Simulation summary

BiRhTe (P213), temperature: 300, grain: 50 / r2SCAN / ratio of polycrystalline to single-crystal lattice thermal conductivity for 50 nm grains at 300 K in r2SCAN 37 %